Q: What does DFT-PBEsol give for tetragonal Na2BaTiS4 in I-42d, no. 122?
A: The total spin moment is 0.00 μB per formula unit.

Task: estimate the DFT-r2SCAN result for D024 ZrPd3.
Answer: total spin moment 0.00 μB per formula unit